{"formula": "tetragonal Ag2MgSnTe4", "sg": "No. 121", "xc": "HSE06 with spin–orbit coupling", "undoped conductivity over relaxation time (a, 600 K) [×10¹⁸ per Ω m s]": 0.0050, "undoped conductivity over relaxation time (a, 900 K) [×10¹⁸ per Ω m s]": 0.082, "undoped conductivity over relaxation time (c, 600 K) [×10¹⁸ per Ω m s]": 0.0044, "undoped conductivity over relaxation time (c, 900 K) [×10¹⁸ per Ω m s]": 0.065}
{"formula": "hexagonal Tm2NiAs2", "sg": "No. 194", "xc": "r²SCAN with spin–orbit coupling", "remark": "The undoped crystal's own electrons and holes change the coefficient by 10 μV/K or more up to 10²¹ per cm³ at 300 K, up to 10²¹ at 600 K and up to 10²¹ at 900 K, and the second set's often at heavier doping and lower temperature too. Those values, of which some even have their sign reversed, hang on the overlap, and on giving electrons and holes the same relaxation time. r2SCAN can close a real gap. In the DFT code and without spin-orbit coupling, HSE06 gives these bands no gap", "undoped conductivity over relaxation time (a, 300 K) [×10¹⁸ per Ω m s]": 100, "undoped conductivity over relaxation time (a, 600 K) [×10¹⁸ per Ω m s]": 110, "undoped conductivity over relaxation time (a, 900 K) [×10¹⁸ per Ω m s]": 120, "undoped conductivity over relaxation time (c, 300 K) [×10¹⁸ per Ω m s]": 60, "undoped conductivity over relaxation time (c, 600 K) [×10¹⁸ per Ω m s]": 58, "undoped conductivity over relaxation time (c, 900 K) [×10¹⁸ per Ω m s]": 56}
{"formula": "AgSn2As3", "sg": "Cc", "xc": "HSE06 with spin–orbit coupling", "undoped conductivity over relaxation time (third, 300 K) [×10¹⁸ per Ω m s]": 0.28, "undoped conductivity over relaxation time (third, 600 K) [×10¹⁸ per Ω m s]": 1.3, "undoped conductivity over relaxation time (third, 900 K) [×10¹⁸ per Ω m s]": 2.9}
{"formula": "orthorhombic SrSnOTe", "sg": "No. 62", "xc": "HSE06 with spin–orbit coupling", "undoped conductivity over relaxation time (900 K) [×10¹⁸ per Ω m s]": 0.0012}
{"formula": "Ag2GeTe3", "sg": "Cmc21", "xc": "r²SCAN with spin–orbit coupling", "remark": "The undoped crystal's own electrons and holes change the coefficient by 10 μV/K or more up to 10¹⁸ per cm³ at 300 K, up to 10¹⁹ at 600 K and up to 10²⁰ at 900 K, and the second set's often at heavier doping and lower temperature too. Those values, of which some even have their sign reversed, hang on the gap, and on giving electrons and holes the same relaxation time. r2SCAN usually makes a gap too narrow. HSE06 gives these bands a gap of 0.44 eV", "undoped conductivity over relaxation time (300 K) [×10¹⁸ per Ω m s]": 0.069, "undoped conductivity over relaxation time (600 K) [×10¹⁸ per Ω m s]": 0.59, "undoped conductivity over relaxation time (900 K) [×10¹⁸ per Ω m s]": 1.9}
{"formula": "Zn2SnTe4", "sg": "P-42m", "xc": "r²SCAN with spin–orbit coupling", "remark": "The undoped crystal's own electrons and holes change the coefficient by 10 μV/K or more up to 10¹⁹ per cm³ at 300 K, up to 10²⁰ at 600 K and up to 10²⁰ at 900 K, and the second set's often at heavier doping and lower temperature too. Those values, of which some even have their sign reversed, hang on the gap, and on giving electrons and holes the same relaxation time. r2SCAN usually makes a gap too narrow. HSE06 gives these bands a gap of 0.19 eV", "undoped conductivity over relaxation time (300 K) [×10¹⁸ per Ω m s]": 0.59, "undoped conductivity over relaxation time (600 K) [×10¹⁸ per Ω m s]": 2.4, "undoped conductivity over relaxation time (900 K) [×10¹⁸ per Ω m s]": 5.0}
{"formula": "orthorhombic AlSiP3", "sg": "No. 62", "xc": "r²SCAN with spin–orbit coupling", "remark": "The undoped crystal's own electrons and holes change the coefficient by 10 μV/K or more up to 10¹⁸ per cm³ at 600 K and up to 10¹⁹ at 900 K, and the second set's often at heavier doping and lower temperature too. Those values hang on the gap, and on giving electrons and holes the same relaxation time. r2SCAN usually makes a gap too narrow. HSE06 gives these bands a gap of 0.87 eV", "undoped conductivity over relaxation time (c, 300 K) [×10¹⁸ per Ω m s]": 0.00012, "undoped conductivity over relaxation time (c, 600 K) [×10¹⁸ per Ω m s]": 0.050, "undoped conductivity over relaxation time (c, 900 K) [×10¹⁸ per Ω m s]": 0.46}
{"formula": "hexagonal SmCuSn", "sg": "No. 186", "xc": "r²SCAN with spin–orbit coupling", "remark": "The undoped crystal's own electrons and holes change the coefficient by 10 μV/K or more up to 10²⁰ per cm³ at 300 K, up to 10²⁰ at 600 K and up to 10²¹ at 900 K, and the second set's often at heavier doping and lower temperature too. Those values, of which some even have their sign reversed, hang on the overlap, and on giving electrons and holes the same relaxation time. r2SCAN can close a real gap. In the DFT code and without spin-orbit coupling, HSE06 gives these bands no gap", "undoped conductivity over relaxation time (a, 300 K) [×10¹⁸ per Ω m s]": 84, "undoped conductivity over relaxation time (a, 600 K) [×10¹⁸ per Ω m s]": 84, "undoped conductivity over relaxation time (a, 900 K) [×10¹⁸ per Ω m s]": 85, "undoped conductivity over relaxation time (c, 300 K) [×10¹⁸ per Ω m s]": 28, "undoped conductivity over relaxation time (c, 600 K) [×10¹⁸ per Ω m s]": 29, "undoped conductivity over relaxation time (c, 900 K) [×10¹⁸ per Ω m s]": 32}
{"formula": "Au3SnP7", "sg": "P21/m", "xc": "r²SCAN with spin–orbit coupling", "remark": "The undoped crystal's own electrons and holes change the coefficient by 10 μV/K or more up to 10¹⁹ per cm³ at 300 K, up to 10²⁰ at 600 K and up to 10²⁰ at 900 K, and the second set's often at heavier doping and lower temperature too. Those values, of which some even have their sign reversed, hang on the gap, and on giving electrons and holes the same relaxation time. r2SCAN usually makes a gap too narrow. HSE06 gives these bands a gap of 0.47 eV", "undoped conductivity over relaxation time (300 K) [×10¹⁸ per Ω m s]": 0.19, "undoped conductivity over relaxation time (600 K) [×10¹⁸ per Ω m s]": 1.7, "undoped conductivity over relaxation time (900 K) [×10¹⁸ per Ω m s]": 4.3}
{"formula": "CuInS2", "sg": "Pna21", "xc": "HSE06 with spin–orbit coupling", "undoped conductivity over relaxation time (a, 900 K) [×10¹⁸ per Ω m s]": 0.0032, "undoped conductivity over relaxation time (b, 900 K) [×10¹⁸ per Ω m s]": 0.0035, "undoped conductivity over relaxation time (c, 900 K) [×10¹⁸ per Ω m s]": 0.0040}
{"formula": "rhombohedral MgSb2Te4", "sg": "No. 166", "xc": "r²SCAN with spin–orbit coupling", "remark": "The undoped crystal's own electrons and holes change the coefficient by 10 μV/K or more up to 10¹⁸ per cm³ at 600 K and up to 10¹⁹ at 900 K, and the second set's often at heavier doping and lower temperature too. Those values, of which some even have their sign reversed, hang on the gap, and on giving electrons and holes the same relaxation time. r2SCAN usually makes a gap too narrow. HSE06 gives these bands a gap of 0.48 eV", "undoped conductivity over relaxation time (a, 300 K) [×10¹⁸ per Ω m s]": 0.0012, "undoped conductivity over relaxation time (a, 600 K) [×10¹⁸ per Ω m s]": 0.097, "undoped conductivity over relaxation time (a, 900 K) [×10¹⁸ per Ω m s]": 0.63, "undoped conductivity over relaxation time (c, 300 K) [×10¹⁸ per Ω m s]": 0.00039, "undoped conductivity over relaxation time (c, 600 K) [×10¹⁸ per Ω m s]": 0.035, "undoped conductivity over relaxation time (c, 900 K) [×10¹⁸ per Ω m s]": 0.27}
{"formula": "O3-NaRhO2", "xc": "r²SCAN with spin–orbit coupling", "remark": "The undoped crystal's own electrons and holes change the coefficient by 10 μV/K or more up to 10¹⁸ per cm³ at 900 K, and the second set's often at heavier doping and lower temperature too. Those values hang on the gap, and on giving electrons and holes the same relaxation time. r2SCAN usually makes a gap too narrow. HSE06 gives these bands a gap of 3.22 eV; The holes are so heavy that they may hop rather than move in bands, which the calculation assumes", "undoped conductivity over relaxation time (900 K) [×10¹⁸ per Ω m s]": 0.00093}